We ran r2SCAN+rVV10 on Fe3Co7 (space group P4/mmm) and found that its cell volume is 111.1 Å³ and its number of atoms in the cell is 10. When C30H26N12S2 (space group P-1, no. 2) is calculated with r2SCAN+rVV10, the cell volume (70 atoms) is 702.8 Å³. We ran DFT-r2SCAN on monoclinic zirconium(IV) oxide (space group P21/c, no. 14) and found that its cell volume is 141.6 Å³ and its number of formula units Z is 4. We ran optB86b-vdW on PbSnC4N2H16I4Br2 (space group P1) and found that its cell volume is 503.4 Å³, its number of formula units Z is 1 and its volume per atom is 16.78 Å³. When BaAl2TiO6 (space group I-42m) is calculated with DFT-PBE, the cell volume (Z = 2) is 217.5 Å³. When tellurium(II) iodide (space group I41/amd, no. 141) is calculated with r2SCAN+rVV10, the cell volume (Z = 4) is 530.5 Å³. When Ba3HfTi2O9 (space group Cmmm, no. 65) is calculated with DFT-r2SCAN, the cell volume (30 atoms) is 400.6 Å³. We ran r2SCAN+U on BiCoO3 (space group P21/m) and found that its cell volume (Z = 4) is 247.8 Å³ and its volume per atom is 12.39 Å³. We ran DFT-r2SCAN on iron disilicide (space group P4/mmm, no. 123) and found that its cell volume (3 atoms) is 36.75 Å³. When LiBSe2 (space group P-4m2, no. 115) is calculated with r2SCAN+rVV10, the cell volume (Z = 1) is 69.92 Å³ and the volume per atom is 17.48 Å³. We ran r2SCAN+rVV10 on Tl2PtBr2Cl2 (space group Pmm2, no. 25) and found that its cell volume is 219.2 Å³ and its number of formula units Z is 1. When ZrGeSi2N4O2 (space group P1, no. 1) is calculated with MACE-MPA-0 (machine-learned potential), the cell volume (Z = 1) is 143.4 Å³ and the volume per atom is 14.34 Å³. We ran DFT-PBE on silver bismuth sulphide (space group R-3m, no. 166) and found that its cell volume (hexagonal axes) is 271.0 Å³, its number of atoms in the cell is 12 and its volume per atom is 22.58 Å³. When MgCoAl4 (space group Pmma, no. 51) is calculated with DFT-r2SCAN, the cell volume is 192.4 Å³ and the number of atoms in the cell is 12. We ran rVV10 on TaSn2S6 (space group R-3, no. 148) and found that its cell volume (hexagonal axes) is 628.7 Å³ and its number of atoms in the cell is 27. When Ta2CrMn (space group Fm-3m, no. 225) is calculated with SCAN+rVV10, the cell volume is 225.0 Å³ and the number of atoms in the cell is 16. When Ti3Fe4P8 (space group P-3m1, no. 164) is calculated with r2SCAN+rVV10, the cell volume is 220.2 Å³ and the number of atoms in the cell is 15. When Sc2PTe2 (space group R-3m, no. 166) is calculated with r2SCAN+rVV10, the cell volume (hexagonal axes) is 379.1 Å³ and the number of atoms in the cell is 15. When AlHfMo3O8 (space group P63mc, no. 186) is calculated with r2SCAN+U, the cell volume (Z = 2) is 311.7 Å³. We ran r2SCAN+rVV10 on LaAu2Ge2 (space group I4/mmm) and found that its cell volume (Z = 2) is 206.4 Å³. When BaSrCuGa (space group R3m, no. 160) is calculated with DFT-HSE06, the cell volume (hexagonal axes, 12 atoms) is 447.4 Å³. When ScAlIn2O6 (space group R3, no. 146) is calculated with PW91, the cell volume (hexagonal axes, Z = 3) is 349.9 Å³ and the volume per atom is 11.66 Å³. When Ni2FeRhO6 (space group R3) is calculated with r2SCAN+U, the cell volume (hexagonal axes, Z = 3) is 298.2 Å³ and the volume per atom is 9.940 Å³. We ran DFT-r2SCAN on AcAsO4 (space group P21/c, no. 14) and found that its cell volume (24 atoms) is 357.6 Å³.